DFT results

When tetragonal NbSbP₂O₁₀ (space group P4mm) is calculated with DFT-r2SCAN, the static k value is 11.2.

When monoclinic W₆PCl₁₇ (space group C2) is calculated with r2SCAN+U+rVV10 and PBEsol+U, the static k value is 6.2.

We ran r2SCAN+U and HSE06 on Li2FeSiO4 (space group Pmn21) and found that its static k value is 6.7.

We ran DFT-r2SCAN on Rb2Cd2F4BrCl (space group I4mm) and found that its static k value is 5.1.